First-principles data

According to DFT (PBEsol), Ba4 Cu1 Ir1 Zn2 (P-6m2) has a volume of the unit cell of 280.4 Å³, a number of atoms in the cell of 8 and a volume per atom of 35.05 Å³.
At the PET-OMat-S (machine-learned potential) level, α-quartz SiO2 (P3221) shows a volume of the unit cell of 119.6 Å³ and a number of atoms in the cell of 9.
According to HSE06 hybrid DFT, Ge3 Mg2 O8 (Pmn2_1) has a volume of the unit cell (26 atoms) of 266.2 Å³.
At the r2SCAN meta-GGA level, MgZn2Cd3S2Se4 (Cm) shows a volume of the unit cell of 602.0 Å³ and a number of formula units Z of 2.
According to r²SCAN-L, D023 hafnium trialuminide (I4/mmm) has a volume of the unit cell of 268.6 Å³, a number of atoms in the cell of 16 and a volume per atom of 16.79 Å³.
According to r²SCAN+rVV10, Co1 Te4 Y5 (I4/m) has a volume of the unit cell of 567.0 Å³, a number of formula units Z of 2 and a volume per atom of 28.35 Å³.
According to r2SCAN meta-GGA, Ge3 Ir4 Sc1 Sr2 (P-4m2) has a volume of the unit cell (10 atoms) of 193.3 Å³.
At the r²SCAN+U level, CaNi2F6 (P-31m) shows a volume of the unit cell of 114.3 Å³ and a number of formula units Z of 1.
At the PET-OMAD-S (machine-learned potential) level, N2 Na1 Y1 Zn1 (I4mm) shows a volume of the unit cell (Z = 2) of 148.8 Å³.
According to AM05, Hf2 Ir3 Sc1 (P4/mmm) has a volume of the unit cell (6 atoms) of 99.97 Å³.
According to DFT (PBEsol), Cu3 Ni8 (C2/m) has a volume of the unit cell (22 atoms) of 233.5 Å³ and a volume per atom of 10.61 Å³.
According to r²SCAN+U+rVV10, Cl6 Tc1 V1 (P2/m) has a volume of the unit cell of 347.7 Å³, a number of formula units Z of 2 and a volume per atom of 21.73 Å³.